Computed values

According to r2SCAN+rVV10, ZnAl₂Se₂S₂ [No. 5] has an energy of formation of -1.08 eV/atom. According to DFT (r2SCAN), a neutral W vacancy in WMn2Si [P4/mmm] (32-atom cell) (remark: doubtful: the moment doesn't fit the electron count, so bands are partly filled on this k-mesh) has a net spin moment of the cell of 6.963 μB and a largest spin moment on one atom of 1.367 μB.